First-principles data

r²SCAN run on Ba₂Zr₇O₁₆ in R3̄, #148 finished: αa (300 K) = 7.6 ppm/°C, coefficient of linear thermal expansion (CLTE) parallel to b at 300 K = 7.6 ppm/°C, c-axis CTE at 300 K = 7.1 ppm/°C
r²SCAN run on ferroelectric lithium tantalate in R3c, #161 finished: αa (300 K) = 15.8 ppm/°C, coefficient of linear thermal expansion (CLTE) parallel to b at 300 K = 15.8 ppm/°C, c-axis CTE at 300 K = 2.5 ppm/°C; vs experiment: linear thermal expansion coefficient 16.1 10⁻⁶/K (single crystal, in the basal plane, 298 K), linear thermal expansion coefficient 4.2 10⁻⁶/K (along c, 300 K)
r²SCAN run on LaRu2Al2B in P4/mmm finished: αa (300 K) = 5.5 ppm/°C, coefficient of linear thermal expansion (CLTE) parallel to b at 300 K = 5.5 ppm/°C, c-axis CTE at 300 K = 10.9 ppm/°C